Simulation summary

Fe63Co26P11 metallic glass by DFT-r2SCAN (remark: a learned potential made the glass; this method failed its lab check) → vibrational thermal conductivity at 300 K 0.96 W/(m K)
Fe64Hf19B17 metallic glass by DFT-r2SCAN (remark: a learned potential made the glass; this method failed its lab check) → vibrational thermal conductivity at 300 K 0.57 W/(m K)
amorphous Co59Fe30P11 by DFT-r2SCAN (remark: a learned potential made the glass; some cells are partly ordered; this method failed its lab check) → vibrational thermal conductivity at 300 K 0.96 W/(m K)
Co74B19C7 metallic glass by DFT-r2SCAN (remark: a learned potential made the glass; this method failed its lab check) → vibrational thermal conductivity at 300 K 0.88 W/(m K)
Fe75.8B22Nb2Ag0.2 metallic glass by DFT-r2SCAN (remark: a learned potential made the glass; this method failed its lab check) → vibrational thermal conductivity at 300 K 0.93 W/(m K)